Calculated properties

r²SCAN+rVV10 predicts that Ag2 Br8 Ce1 Pb1 (P-1) has a volume of the conventional unit cell of 378.7 Å³ and a number of formula units Z of 1.

PET-OMat-S (machine-learned potential) gives C1 Hf4 N3 (I4/mmm) a volume of the conventional unit cell of 190.3 Å³ and a number of atoms in the cell of 16.

PET-OMAD-S+D3(BJ) (machine-learned potential) gives germanium disulfide (Pna21) a volume of the conventional unit cell of 256.7 Å³ and a number of formula units Z of 4.

r²SCAN+rVV10 gives C24H26Cr (P-1) a volume of the conventional unit cell of 456.4 Å³, a number of formula units Z of 1 and a volume per atom of 8.950 Å³.

DFT-r2SCAN predicts that Co1 Pt2 (Immm) has a volume of the conventional unit cell of 84.54 Å³, a number of formula units Z of 2 and a volume per atom of 14.09 Å³.

DFT-PBE gives ilmenite-type MnNiO3 (remark: not the ground state) a volume of the conventional unit cell (hexagonal axes) of 290.8 Å³ and a number of formula units Z of 6.

PET-MAD-S 1.6 (machine-learned potential) gives ordered Sn0.25Si0.75C (Cm) a volume of the conventional unit cell (16 atoms) of 191.0 Å³.

rVV10 gives SiS2 (P21/c) a volume of the conventional unit cell of 277.4 Å³ and a number of atoms in the cell of 12.